With r2SCAN meta-GGA, we obtain for KVP₂S₇ (space group C2, monoclinic) (temp. 300 K) an intragrain lattice thermal conductivity along a for a grain size of 100 nm of 0.90 W m⁻¹ K⁻¹, a b-axis lattice thermal conductivity of a single 100 nm grain of 0.51 W m⁻¹ K⁻¹ and a lattice thermal conductivity along the c axis within a single 100 nm grain of 0.24 W m⁻¹ K⁻¹. Calculations on pyrochlore Nd₂Tc₂O₇ with r2SCAN and HSE06 yield a frequency of the strongest IR mode of 380 cm-1, an IIR of the strongest band of 7857 km/mol, a total infrared absorption intensity of 13527 km/mol and a highest LO frequency of the IR-active modes of 691 cm-1. With r2SCAN+rVV10, we obtain for NiAgBi₂ (space group P3̄m1, trigonal) a crystallographic density Dx of 10.96 g/cm³, a signed distance to the hull of all other phases (positive above) of 40 meV atom⁻¹, a cohesive energy of 3.26 eV atom⁻¹ and a density of states at the Fermi energy of 0.36 per eV per atom. With r2SCAN meta-GGA, we obtain for CsVW₂N₆ (space group I4₁/a, tetragonal) a net spin moment of 0.00 μB/atom. With r2SCAN+U, we obtain for FeAlO₃ (space group Pna2₁, orthorhombic) an E above hull of 21 meV atom⁻¹ and a crystallographic density Dx of 4.39 g/cm³. Calculations on Y₃Rh₉Sn₃Si₂ (space group P6̄2m, hexagonal) with r2SCAN+SOC (remark: The undoped crystal's own electrons and holes change the coefficient by 10 μV/K or more up to 10²¹ per cm³ at 300 K, up to 10²¹ at 600 K and up to 10²¹ at 900 K, and the second set's often at heavier doping and lower temperature too. Those values, of which some even have their sign reversed, hang on the overlap, and on giving electrons and holes the same relaxation time. HSE06 gives these bands no gap) yield an undoped electrical conductivity over relaxation time along the a axis at 300 K of 32 ×10¹⁸ per Ω m s, an undoped electrical conductivity over relaxation time along the a axis at 600 K of 37 ×10¹⁸ per Ω m s, an undoped electrical conductivity over relaxation time along the a axis at 900 K of 43 ×10¹⁸ per Ω m s, a c-axis electrical conductivity per relaxation time σ/τ of the undoped material at 300 K of 270 ×10¹⁸ per Ω m s, a c-axis electrical conductivity per relaxation time σ/τ of the undoped material at 600 K of 280 ×10¹⁸ per Ω m s and a c-axis electrical conductivity per relaxation time σ/τ of the undoped material at 900 K of 290 ×10¹⁸ per Ω m s. With r2SCAN+rVV10, we obtain for Am₃Bi (space group P6₃/mmc, hexagonal) an Am 6d orbital occupancy per atom of 1.8, an EF-referenced center of mass of the occupied Am 6d partial DOS of -2.03 eV, an Am 5f orbital occupancy per atom of 6.7, an EF-referenced center of mass of the occupied Am 5f partial DOS of -1.00 eV, a Bi 6s orbital occupancy per atom of 1.4 and an EF-referenced center of mass of the occupied Bi 6s partial DOS of -11.22 eV. Calculations on TiGaAl (space group I41/amd) with r2SCAN meta-GGA yield a color coordinate L* of 77, a color coordinate a* of 1, a colour coordinate b* of 3 and a C* of 3. Calculations on holes in BeSiSb2 (space group I-42d) with HSE06+SOC yield a S at carrier concentration 1e+18 cm⁻³ and T = 300 K of 394 μV K⁻¹, a S at carrier concentration 1e+19 cm⁻³ and T = 300 K of 206 μV K⁻¹ and a S at carrier concentration 1e+20 cm⁻³ and T = 300 K of 71 μV K⁻¹. Calculations on TbInO3 (space group P63cm) with r2SCAN meta-GGA (remark: signs depend on the cell's orientation) yield a second-order NLO tensor element d31 of -0.80 pm/V and a second-order NLO tensor element d33 of 0.55 pm/V. Calculations on K₃NaAg₄(NO₃)₄F₄ (space group P1, triclinic) with G0W0@r2SCAN yield a min. Eg^dir (G0W0, r2SCAN start) of 5.37 eV and a r2SCAN-based G0W0 direct–fundamental gap difference of 0.20 eV. Calculations on the (21-31) surface of Lu2FeAl3 (space group R-3m) with r2SCAN meta-GGA yield a surface energy of 1.59 J m-2.